Computed values

Compound, Symmetry, System, measured, Functional, Polarization-averaged long-wavelength refractive index
SiO2 (silicon(IV) oxide), "P6_322, No. 182", [11-20]–[1-100] shear strain: +3.38%, unstrained SiO2 (cristobalite): refractive index 1.487 (at 589 nm), DFT-LDA, 1.476